DFT results

## Bi in place of Sb at the interface of InAs on GaSb(001), 1.33×10¹⁴ per cm²
DFT (r2SCAN) results
energy of segregation to the interface from within GaSb: 0.00 eV
change in the band discontinuities ΔE$_{v}$ and ΔE$_{c}$ (InAs minus GaSb): 0.00 eV

## As in place of Si at the interface of TiN(111) on 4H-SiC(0001), 3.05×10¹⁴ per cm²
hybrid DFT (HSE06) results
remark: the reference site may not be converged; a lone dopant may differ; an idealized interface; the same calculation in r2SCAN failed its lab check on Si and Ge
interface segregation energy relative to bulk 4H-SiC: -0.74 eV

## hydrogen interstitial at the MoSi$_{2}$(001)/Si(110) interface, 0.8·10¹⁴ at./cm²
DFT (r2SCAN) results
remark: the contact is strongly strained; an idealized interface; this method failed its lab check
segregation energy relative to bulk silicon: -1.66 eV
energy of segregation to the interface from within MoSi$_{2}$: -1.00 eV

## Al in place of Si at the interface of NiSi(001) on Si(001), 1.12×10¹⁴ per cm²
DFT (r2SCAN) results
remark: the contact is strongly strained; an idealized interface; this method failed its lab check
segregation energy relative to bulk silicon: -1.44 eV
energy of segregation to the interface from within NiSi: -0.11 eV
solute partitioning energy from silicon into NiSi: -1.33 eV

## Zn incorporated on Ge or Si sites at the boundary between the Si$_{0.5}$Ge$_{0.5}$ layer and the underlying Si(111), 0.65·10¹⁴ at./cm²
DFT (r2SCAN) results
remark: the alloy is an ordered stand-in
segregation energy relative to bulk silicon: -0.48 eV
energy of segregation to the interface from within Si$_{0.5}$Ge$_{0.5}$: 0.08 eV

## As substituting for Si at the Si(001)/SiO$_{2}$ interface (abrupt model), 1.69·10¹⁴ at./cm²
DFT (r2SCAN) results
remark: an idealized interface; this method failed its lab check
segregation energy relative to bulk silicon: -0.04 eV

## fluorine interstitial at the TiSi(101)/Si(001) interface, 1.69·10¹⁴ at./cm²
DFT (r2SCAN) results
remark: another sort of site lies lower; an idealized interface; this method failed its lab check
segregation energy relative to bulk silicon: -1.35 eV
energy of segregation to the interface from within TiSi: -1.92 eV
solute partitioning energy from silicon into TiSi: 0.58 eV
ΔSBH for electrons (doped − undoped): 0.02 eV

## substitutional C on the Ge/Si site at the NiSi$_{0.5}$Ge$_{0.5}$(10$\bar{1}$)/Si$_{0.5}$Ge$_{0.5}$(111) interface, 1.88·10¹⁴ at./cm²
DFT (r2SCAN) results
remark: another sort of site lies lower; a nearly equal site gives another shift; an idealized interface; this method failed its lab check
energy of segregation to the interface from within Si$_{0.5}$Ge$_{0.5}$: -0.50 eV
energy of segregation to the interface from within NiSi$_{0.5}$Ge$_{0.5}$: -1.52 eV
partition energy in NiSi$_{0.5}$Ge$_{0.5}$ relative to Si$_{0.5}$Ge$_{0.5}$: 1.01 eV
ΔSBH for electrons (doped − undoped): 0.17 eV

## carbon replacing germanium at the interface between NiGe(101) and Ge(111), 0.9·10¹⁴ at./cm²
DFT (r2SCAN) results
remark: another sort of site lies lower; an idealized interface; this method failed its lab check
segregation energy relative to bulk germanium: -0.42 eV
energy of segregation to the interface from within NiGe: -0.56 eV

## As in place of Si at the interface of β-Si3N4 on Si(111), 1.95×10¹⁴ per cm²
hybrid DFT (HSE06) results
remark: another sort of site lies lower; an idealized interface; this method failed its lab check
segregation energy relative to bulk silicon: -0.33 eV
segregation energy E$_{seg}$ from the β-Si$_{3}$N$_{4}$ bulk to the interface: -5.92 eV
partition energy between β-Si$_{3}$N$_{4}$ and Si (E in β-Si$_{3}$N$_{4}$ minus E in Si): 5.59 eV
electron potential energy step due to the dopant, Si$_{3}$N$_{4}$ side minus Si side: 0.05 eV

## cobalt substitution for platinum at the PtSi(110)/Si(111) interface, 1.3·10¹⁴ at./cm²
DFT (r2SCAN) results
remark: an idealized interface; this method failed its lab check
energy of segregation to the interface from within PtSi: 0.36 eV
ΔSBH for electrons (doped − undoped): 0.05 eV

## germanium replacing silicon at the interface between Ti$_{5}$Si$_{3}$(10$\bar{1}$1) and Si(001), 1.69·10¹⁴ at./cm²
hybrid DFT (HSE06) results
remark: the contact is strongly strained; an idealized interface; the same calculation in r2SCAN failed its lab check
segregation energy relative to bulk silicon: -0.04 eV
energy of segregation to the interface from within Ti$_{5}$Si$_{3}$: -0.20 eV
solute partitioning energy from silicon into Ti$_{5}$Si$_{3}$: 0.16 eV

## platinum substitution for nickel at the NiSi(101)/Si(111) interface, 1.95·10¹⁴ at./cm²
hybrid DFT (HSE06) results
remark: an idealized interface; the same calculation in r2SCAN failed its lab check
energy of segregation to the interface from within NiSi: -0.22 eV
ΔSBH for electrons (doped − undoped): -0.04 eV

## tin replacing silicon at the interface between Sc$_{3}$Si$_{5}$(11$\bar{2}$0) and Si(001), 1.12·10¹⁴ at./cm²
hybrid DFT (HSE06) results
remark: an idealized interface; the same calculation in r2SCAN failed its lab check
segregation energy relative to bulk silicon: -0.64 eV
energy of segregation to the interface from within Sc$_{3}$Si$_{5}$: -0.49 eV
solute partitioning energy from silicon into Sc$_{3}$Si$_{5}$: -0.15 eV
ΔSBH for electrons (doped − undoped): 0.08 eV